Simulation summary

[r2SCAN meta-GGA] tetragonal Ni2RhTi [P4/mmm, #123]: density = 9.03 g/cm3, formation energy ΔE_cp relative to the most competing phases = -14 meV per atom, cohesion energy = 5.40 eV per atom, DOS at the Fermi level = 0.44 per eV per atom
[r2SCAN meta-GGA] cubic IrMg6PtSr2 [Fm-3m, #225]: density = 4.49 g/cm3
[r2SCAN meta-GGA] monoclinic C2CeN2Zr3 [P2_1/m, #11]: density = 7.16 g/cm3, formation energy ΔE_cp relative to the most competing phases = 40 meV per atom, cohesion energy = 7.14 eV per atom, DOS at the Fermi level = 0.37 per eV per atom
[r2SCAN+rVV10] a-Si–Ca–O (29.8 at.% Si, 5.3 at.% Ca and 64.9 at.% O) (remark: a learned potential made the glass): density = 2.38 g/cm3
[r2SCAN meta-GGA] Rb3VO4 [Pnma]: density = 3.77 g/cm3, formation energy ΔE_cp relative to the most competing phases = -153 meV per atom, cohesion energy = 4.63 eV per atom
[rVV10] rhombohedral In2Se2SnTe2 [R3m, #160]: density = 6.062 g/cm3, average nearest-neighbor distance ⟨d_NN⟩ = 2.893 Å, lattice parameter a = 4.233 Å, c-axis length = 40.33 Å, mean distance between the In site and its first-shell neighbors = 2.903 Å
[r2SCAN meta-GGA] Mg2CrAu [C2/m]: density = 6.45 g/cm3, formation energy ΔE_cp relative to the most competing phases = 233 meV per atom, cohesion energy = 2.73 eV per atom, DOS at the Fermi level = 0.41 per eV per atom
[r2SCAN+rVV10] amorphous As24S76 (remark: a learned potential made the glass): density = 2.66 g/cm3
[r2SCAN+rVV10] a-Al–Si–Ta–O (32.7 at.% Al, 3.8 at.% Si, 1.9 at.% Ta and 61.5 at.% O) (remark: a learned potential made the glass): density = 3.487 g/cm3, Young's modulus of elasticity = 135.566 GPa, mean number of nearest neighbours around a cation = 4.615, average bond length = 1.806 Å, energy of formation ΔE_f = -3.172 eV per atom
[r2SCAN meta-GGA] monoclinic Be2CrTe3 [P2/m, #10]: density = 5.04 g/cm3, cohesion energy = 3.35 eV per atom
[r2SCAN+rVV10] InSbO3 [C2/c]: density = 6.61 g/cm3, formation energy ΔE_cp relative to the most competing phases = 33 meV per atom, cohesion energy = 4.45 eV per atom
[HSE06 hybrid DFT] orthorhombic Pb2SSnTe2 [Imm2, #44]: density = 7.249 g/cm3, average nearest-neighbor distance ⟨d_NN⟩ = 3.026 Å, average distance d_avg from S to the 6 nearest atoms = 3.045 Å
[r2SCAN meta-GGA] tetragonal zinc arsenide [P-42_1m, #113]: density = 5.93 g/cm3, cohesion energy = 2.23 eV per atom [observed: Zn3As2 (α, I41cd): density 5.578 g/cm³]
[r2SCAN meta-GGA] Nb2SbO7F [Cmmm]: density = 5.52 g/cm3
[r2SCAN meta-GGA] triclinic Hf5O13Y2 [P1, #1]: density = 8.93 g/cm3, formation energy ΔE_cp relative to the most competing phases = 59 meV per atom, cohesion energy = 7.63 eV per atom
[r2SCAN+rVV10] a-Na–O–K–Ba–Al–Si–P (3.45 at.% Na, 65.2 at.% O, 4.09 at.% K, 2.31 at.% Ba, 3.04 at.% Al, 0.45 at.% Si and 21.46 at.% P) (remark: a learned potential made the glass): density = 2.74 g/cm3
[r2SCAN+rVV10] a-La–Hf–O–N (28.2 at.% La, 10.4 at.% Hf, 57.7 at.% O and 3.7 at.% N) (remark: a learned potential made the glass): density = 7.01 g/cm3
[r2SCAN+rVV10] orthorhombic Cs7I3O2 [Cmmm, #65]: density = 4.60 g/cm3, formation energy ΔE_cp relative to the most competing phases = 47 meV per atom, cohesion energy = 2.79 eV per atom
[r2SCAN meta-GGA] Al4GeC2 [Pnma]: density = 3.25 g/cm3, formation energy ΔE_cp relative to the most competing phases = 170 meV per atom, cohesion energy = 4.76 eV per atom
[r2SCAN+rVV10] amorphous Zn60Ga20W20 oxide (remark: a learned potential made the glass): density = 6.00 g/cm3
[r2SCAN+rVV10] rhombohedral Nd3Th [R-3m, #166]: density = 8.14 g/cm3, formation energy ΔE_cp relative to the most competing phases = 27 meV per atom, DOS at the Fermi level = 1.37 per eV per atom
[r2SCAN meta-GGA] Ca2NiZn7 [P-4m2]: density = 5.55 g/cm3
[r2SCAN+rVV10] trigonal CuPdSb2 [P-3m1, #164]: density = 8.69 g/cm3, cohesion energy = 3.76 eV per atom, DOS at the Fermi level = 0.398 per eV per atom
[r2SCAN+rVV10] alpha-copper gallium oxide: density = 6.36 g/cm3, formation energy ΔE_cp relative to the most competing phases = -10 meV per atom, cohesion energy = 4.77 eV per atom [observed: density 6.034 g/cm³ (X-ray)]